## SrAg2F8 (#97), electron carriers
r2SCAN + SOC results
maximum S²σ/τ at 300 K: 10 ×10¹⁰ W/(m K² s)
maximum S²σ/τ at 600 K: 11 ×10¹⁰ W/(m K² s)
maximum S²σ/τ at 900 K: 9.0 ×10¹⁰ W/(m K² s)

## La2O(CN2)2 (#15), electron carriers
r2SCAN + SOC results
maximum S²σ/τ at 300 K: 11 ×10¹⁰ W/(m K² s)
maximum S²σ/τ at 600 K: 21 ×10¹⁰ W/(m K² s)
maximum S²σ/τ at 900 K: 24 ×10¹⁰ W/(m K² s)

## La3PdGa5O14 (#150), hole-type charge carriers
HSE06 + SOC results
remark: The holes are so heavy that they may hop rather than move in bands, which the calculation assumes
maximum S²σ/τ at 300 K: 9.7 ×10¹⁰ W/(m K² s)
maximum S²σ/τ at 600 K: 14 ×10¹⁰ W/(m K² s)
maximum S²σ/τ at 900 K: 16 ×10¹⁰ W/(m K² s)

## barium orthoarsenate (#166), electron carriers
HSE06 + SOC results
maximum S²σ/τ at 300 K: 2.6 ×10¹⁰ W/(m K² s)
maximum S²σ/τ at 600 K: 7.3 ×10¹⁰ W/(m K² s)
maximum S²σ/τ at 900 K: 13 ×10¹⁰ W/(m K² s)

## Sr3P6O6N8 (#147), electron carriers
HSE06 + SOC results
maximum S²σ/τ at 300 K: 5.3 ×10¹⁰ W/(m K² s)
maximum S²σ/τ at 600 K: 13 ×10¹⁰ W/(m K² s)
maximum S²σ/τ at 900 K: 19 ×10¹⁰ W/(m K² s)

## C8H8CaO8 (P-1), electrons
HSE06 + SOC results
maximum S²σ/τ at 300 K: 4.7 ×10¹⁰ W/(m K² s)
maximum S²σ/τ at 600 K: 10 ×10¹⁰ W/(m K² s)
maximum S²σ/τ at 900 K: 14 ×10¹⁰ W/(m K² s)

## LaTiNbO6 (#5), electron carriers
HSE06 + SOC results
maximum S²σ/τ at 300 K: 9.1 ×10¹⁰ W/(m K² s)
maximum S²σ/τ at 600 K: 13 ×10¹⁰ W/(m K² s)
maximum S²σ/τ at 900 K: 14 ×10¹⁰ W/(m K² s)

## ordered SrSe0.5S0.5 (#166), electron carriers
r2SCAN + SOC results
maximum S²σ/τ at 300 K: 10 ×10¹⁰ W/(m K² s)
maximum S²σ/τ at 600 K: 29 ×10¹⁰ W/(m K² s)
maximum S²σ/τ at 900 K: 52 ×10¹⁰ W/(m K² s)